Computed values

According to r2SCAN, tetragonal Ba$_{4}$Sr$_{5}$Ca$_{4}$ (I4/m) has a volume of the conventional unit cell of 1434 Å³ and a number of formula units Z of 2.
At the r2SCAN level, monoclinic CuRuSe$_{4}$ (P2$_{1}$/c) shows a unit-cell volume (12 atoms) of 222.2 Å³.
According to r2SCAN, monoclinic LiNdP$_{4}$O$_{12}$ (C2/c) has a volume of the unit cell (Z = 4) of 918.7 Å³.
At the r2SCAN level, alpha-CaH$_{2}$ shows a unit cell volume (12 atoms) of 141.5 Å³ and a volume per atom of 11.79 Å³.
At the r²SCAN+rVV10 level, monoclinic PbGe$_{2}$Br$_{6}$ (C2/m) shows a volume of the conventional unit cell of 564.5 Å³ and a number of atoms in the cell of 18.
At the LDA level, orthorhombic BaNiGe (Pnma) shows a unit-cell volume of 278.5 Å³ and a number of atoms in the cell of 12.
According to PBE+D4, beta-GaTe has a unit cell volume of 236.0 Å³ and a number of atoms in the cell of 8.
According to r2SCAN, cubic ordered CdSe$_{0.75}$S$_{0.25}$ (P$\bar{4}$3m) has a unit cell volume (8 atoms) of 224.1 Å³.
According to PET-OMAD-S+D3(BJ) (machine-learned potential), 1T-HfSe$_{2}$ (P$\bar{3}$m1) has a volume of the conventional unit cell of 67.53 Å³ and a number of atoms in the cell of 3.
According to r²SCAN+rVV10, YGa2S4 (R-3m) has a cell volume V (hexagonal axes, 21 atoms) of 474.8 Å³ and a volume per atom of 22.61 Å³.
At the r2SCAN level, hexagonal Mg$_{5}$B$_{2}$ (P$\bar{6}$m2) shows a volume of the conventional unit cell of 117.2 Å³ and a number of formula units Z of 1.
At the PET-MAD-S 1.6 (machine-learned potential) level, BaLaS2F (P4/nmm) shows a volume of the conventional unit cell of 260.3 Å³, a number of atoms in the cell of 10 and a volume per atom of 26.03 Å³.
At the r²SCAN+rVV10 level, CsK(OH)2·6H2O (Amm2) shows a cell volume V of 427.7 Å³, a number of atoms in the cell of 48 and a volume per atom of 8.910 Å³.
According to r²SCAN+rVV10, HgCl2 (R-3m) has a conventional cell volume (hexagonal axes, Z = 3) of 228.6 Å³.
According to PBEsol, orthorhombic Li$_{2}$BeSiTe$_{4}$ (Ama2) has a cell volume V of 865.1 Å³ and a number of atoms in the cell of 32.
At the Stillinger-Weber (force field) level, rhombohedral ordered Cd$_{0.5}$Zn$_{0.5}$Te (R3m) shows a cell volume (hexagonal axes, 12 atoms) of 372.2 Å³.